Calculated properties

- WMo3S7Se (space group P3m1): HSE06+D3(BJ) theoretical direct band gap 1.684 eV
- Ni3HgGa2 (space group P4/mmm): SevenNet-0 (machine-learned potential) volume 13.4 Å³ per atom